[HSE06] BeCuGaSe3 in Cm, no. 8: lowest q = 0 optical phonon frequency ν_opt (minus sign if imaginary) = 69.63 cm-1
[r2SCAN+U] Rb2NiF4 in I4/mmm: Rb RMS displacement per axis at 0 K = 0.048 Å, Ni RMS displacement per axis at 0 K = 0.041 Å, F RMS displacement per axis at 0 K = 0.065 Å
[r2SCAN+rVV10] C12H18BaN8O10 in C2: dE_g/dP = -128 meV/GPa, calculated volume deformation potential of the band gap aV = 3.21 eV, calculated derivative of the smallest direct gap with respect to ln V = 3.22 eV, inverse volume compressibility = 25.0 GPa
[r2SCAN+rVV10 with HSE06 band edges] P63/mmc Sc2O2S(0001) on R-3m RbHoSe2(0001) (remark: 4f levels left out): VBO (film relative to the substrate) = -2.86 eV, CBO (film relative to the substrate) = -2.19 eV